monoclinic Zr2SeS3 (C2/m, no. 12) by r²SCAN + spin-orbit coupling (remark: The undoped crystal's own electrons and holes change the coefficient by 10 μV/K or more up to 10¹⁹ per cm³ at 900 K, and the second set's often at heavier doping and lower temperature too. Those values hang on the gap, and on giving electrons and holes the same relaxation time. r2SCAN usually makes a gap too narrow. HSE06 gives these bands a gap of 1.26 eV) → equilibrium electron-hole pair density of the undoped crystal at 600 K 2.5e+16 cm^-3, equilibrium electron-hole pair density of the undoped crystal at 900 K 9.1e+17 cm^-3
cubic Ni2Sc2O7 (Fd-3m, no. 227) by r²SCAN+U + spin-orbit coupling (remark: The undoped crystal's own electrons and holes change the coefficient by 10 μV/K or more up to 10¹⁹ per cm³ at 900 K, and the second set's often at heavier doping and lower temperature too. Those values hang on the gap, and on giving electrons and holes the same relaxation time. HSE06 gives these bands a gap of 1.99 eV) → equilibrium electron-hole pair density of the undoped crystal at 600 K 2.2e+16 cm^-3, equilibrium electron-hole pair density of the undoped crystal at 900 K 1.2e+18 cm^-3
Au3GeP7 (P21/m) by HSE06 + spin-orbit coupling → equilibrium electron-hole pair density of the undoped crystal at 300 K 2e+19 cm^-3, equilibrium electron-hole pair density of the undoped crystal at 600 K 4.6e+19 cm^-3, equilibrium electron-hole pair density of the undoped crystal at 900 K 8.2e+19 cm^-3
triclinic In5SnSb3Te (P1, no. 1) by HSE06 + spin-orbit coupling → equilibrium electron-hole pair density of the undoped crystal at 300 K 6.9e+16 cm^-3, equilibrium electron-hole pair density of the undoped crystal at 600 K 6.2e+17 cm^-3, equilibrium electron-hole pair density of the undoped crystal at 900 K 2e+18 cm^-3